Computed values

[GGA-PBEsol] InSc5N6 (space group P2/m, monoclinic): unit-cell volume (12 atoms) = 136.6 Å³
[HISS] ScHfS (space group P4/nmm): cell volume (Z = 2) = 117.7 Å³, volume per atom = 19.62 Å³
[r²SCAN] Na2UO4 (space group I4/mmm): unit cell volume = 219.0 Å³, number of formula units Z = 2, volume per atom = 15.64 Å³
[MACE-MPA-0 (machine-learned potential)] NbMoAs3 (space group C2/m, monoclinic): unit cell volume = 366.6 Å³, number of atoms in the cell = 20